Simulation summary

BaF20Nb6Sr2 (C2/c); DFT-r2SCAN; formation energy from the elements -3.33 eV per atom
C6Na3S (Pmmn); DFT-r2SCAN; theoretical density 2.29 g/cm³; decomposition energy (negative if stable) 27 meV per atom; cohesive energy of the solid 5.54 eV per atom; total density of states (TDOS) at E_F 0.15 per eV per atom
fluorite-type CaF2, vacancy-mediated cadmium diffusion on the calcium sublattice, q = -2; DFT-r2SCAN; migration barrier in all three dimensions 2.11 eV; highest transition state energy for dopant hopping 1.85 eV
Zr3O(0001) contact to WS2(0001); r2SCAN+rVV10 with HSE06 band edges (remark: this method failed a lab check: a barrier's change between two metals on one substrate); electron Schottky barrier 0.639 eV; hole Schottky barrier 0.865 eV
hexagonal GaN(11-20)/MgNb2O6(100) interface; r2SCAN+rVV10; ideal work of separation (W_sep) 1.51 J/m^2; shortest interatomic distance across the interface 2.01 Å; interface dipole potential 1.87 eV
AuCu2F8 (P-1), temperature: 300 K; r2SCAN+rVV10; a-axis lattice thermal conductivity 3.1 W m-1 K-1; lattice contribution to the b-axis thermal conductivity 3.3 W m-1 K-1; lattice thermal conductivity along the c axis 2.6 W m-1 K-1
Bi3Br7O (P3m1); r2SCAN+rVV10; in-plane electron effective mass m*_ab 0.46 m_0; electron effective mass along the c axis 19 m_0
Zr2(PO4)2(SeO4) (Cc); DFT-r2SCAN; energy above the ground-state hull 0.0 meV per atom; cohesive energy of the solid 5.72 eV per atom; theoretical density 3.18 g/cm³
BaO9Si4 (P321); HSE06, with r2SCAN's spin-orbit correction; calculated bandgap of the photodiode absorber 6.48 eV
Ru5SiTa2 (Pbam); DFT-r2SCAN; Ru–Si nearest-neighbor distance 2.52 Å; Ta–Ru nearest-neighbor distance 2.62 Å
Cl6Cs2HgZn2 (P-1); r2SCAN+rVV10; 5p orbital population per Cs atom (occupied states) 6.0; centre of gravity of the occupied Cs 5p states with respect to the top of the valence band -6.82 eV; 5d orbital population per Hg atom (occupied states) 10; centre of gravity of the occupied Hg 5d states with respect to the top of the valence band -3.89 eV; 3d orbital population per Zn atom (occupied states) 10; centre of gravity of the occupied Zn 3d states with respect to the top of the valence band -5.65 eV
CdMg2O3 (P-3m1), magnesium self-interstitial, in the growth environment that most promotes this defect; r2SCAN with HSE06 band edges (remark: further charges may be stable); formation energy at the VBM for charge state +2 1.42 eV; formation energy at the VBM for charge state +1 4.22 eV; formation energy at the VBM for charge state 0 7.43 eV